DFT results

Calculations on Na3Np2ScSe6 in C2/m with r2SCAN+rVV10 shifted to the HSE06 gap yield a refractive index at 589 nm normal to the ab plane of 2.48, a refractive index n along [100] at λ = 589 nm of 3.29 and a refractive index n along [010] at λ = 589 nm of 3.34.
Calculations on AgAl2CuS4 in I-42m with r2SCAN shifted to the HSE06 gap yield a n(E ⊥ c) at 589 nm of 2.40 and a refractive index for 589 nm light polarised parallel to the c-axis of 2.48.
Calculations on Cs2O8P2Ti in Pnma with r2SCAN shifted to the HSE06 gap yield a refractive index n along [100] at λ = 589 nm of 1.67, a refractive index n along [010] at λ = 589 nm of 1.59 and a refractive index for 589 nm light polarised parallel to the c-axis of 1.62.
With r2SCAN+rVV10 shifted to the HSE06 gap, we obtain for BaCaMgAsP in Cmc21 a refractive index n along [100] at λ = 589 nm of 3.25, a refractive index n along [010] at λ = 589 nm of 3.35 and a refractive index for 589 nm light polarised parallel to the c-axis of 3.29.
Calculations on C16H14S2 in P-1 with r2SCAN+rVV10 shifted to the HSE06 gap yield a 589 nm refractive index along an indicatrix axis inclined at 36° to b of 1.79, a refractive index n for 589 nm light polarised at 5° to the c axis of 1.81 and a principal refractive index at 589 nm (36° from a) of 1.91.
With r2SCAN+rVV10 shifted to the HSE06 gap, we obtain for IrPdSe6 in P-1 a n (λ = 589 nm, E nearly ⊥ ab) of 3.30, a 589 nm refractive index along an indicatrix axis inclined at 38° to b of 4.01 and a principal refractive index at 589 nm (40° from a) of 4.25.
With r2SCAN+rVV10 shifted to the HSE06 gap, we obtain for BaAg2SiTeS3 in P1 a 589 nm refractive index along an indicatrix axis inclined at 32° to b of 2.58, a principal refractive index at 589 nm (18° from a) of 2.75 and a refractive index n for 589 nm light polarised at 53° to the c axis of 2.81.
Calculations on NiO3Si in C2/c with r2SCAN+U shifted to the HSE06 gap yield a principal refractive index at 589 nm (27° from a) of 1.73, a refractive index n along [010] at λ = 589 nm of 1.75 and a refractive index n for 589 nm light polarised at 50° to the c axis of 1.78.
Calculations on O6Sr3Te in P21/c with r2SCAN shifted to the HSE06 gap yield a n (λ = 589 nm, E nearly ⊥ ab) of 1.82, a refractive index n along [010] at λ = 589 nm of 1.84 and a principal refractive index at 589 nm (5° from a) of 1.84.
Calculations on CrO4V in P21 with r2SCAN+U shifted to the HSE06 gap yield a refractive index n along [010] at λ = 589 nm of 2.91, a refractive index n for 589 nm light polarised at 7° to the c axis of 2.92 and a n(589 nm) nearly ⊥ bc of 3.42.
Calculations on KNO3Si2 in P6322 with r2SCAN shifted to the HSE06 gap yield a n(E ⊥ c) at 589 nm of 1.61 and a refractive index for 589 nm light polarised parallel to the c-axis of 1.67.
Calculations on BrCeCl2 in P21/m with r2SCAN+U shifted to the HSE06 gap yield a principal refractive index at 589 nm (3° from a) of 1.83, a n (λ = 589 nm, E nearly ⊥ ab) of 1.86 and a refractive index n along [010] at λ = 589 nm of 1.89.
Calculations on O26S4Te4Tm4 in P-1 with r2SCAN shifted to the HSE06 gap yield a 589 nm refractive index along an indicatrix axis inclined at 30° to b of 1.75, a principal refractive index at 589 nm (18° from a) of 1.81 and a refractive index n for 589 nm light polarised at 11° to the c axis of 1.85.
Calculations on AgCoCl4 in P2/c with r2SCAN+U+rVV10 shifted to the HSE06 gap yield a refractive index n along [010] at λ = 589 nm of 1.86, a refractive index n for 589 nm light polarised at 46° to the c axis of 1.93 and a principal refractive index at 589 nm (28° from a) of 2.44.
Calculations on Cl6CrCsSr in P312 with r2SCAN+U+rVV10 shifted to the HSE06 gap yield a n(E ⊥ c) at 589 nm of 1.67 and a refractive index for 589 nm light polarised parallel to the c-axis of 1.66.
With r2SCAN+rVV10 shifted to the HSE06 gap, we obtain for Ag2Se4Tl2U in C2/m a refractive index n for 589 nm light polarised at 22° to the c axis of 3.12, a 589 nm refractive index along an indicatrix axis inclined at 28° to b of 3.25 and a principal refractive index at 589 nm (30° from a) of 3.31.